DFT results

Na$_{2}$CdSnBr$_{6}$ in R3 / r²SCAN+rVV10 / volume per atom 30 Å³ per atom
hexagonal La$_{2}$O$_{3}$ in P$\bar{3}$m1, oxygen-hafnium pair ($\mathrm{O_{i}}$–$\mathrm{Hf_{La}}$) / r2SCAN (remark: the host may rearrange around Hf_La–O_i(-3)) / transition level ε(1−/3−) measured from the VBM 4.45 eV
LaRu$_{2}$GeP in I4mm, (001) surface, La termination above P and, on the other side, Ge termination above 2 Ru / r2SCAN / average surface formation energy 1.15 J/m2 / mean tensile surface stress averaged over in-plane directions 1.0 N/m
Sc$_{5}$Ru$_{2}$ in C2/c / r2SCAN / orbital-resolved DOS at E$_{F}$ for Sc 3d (eV⁻¹ per Sc atom) 0.83 / orbital-resolved DOS at E$_{F}$ for Ru 4d (eV⁻¹ per Ru atom) 0.25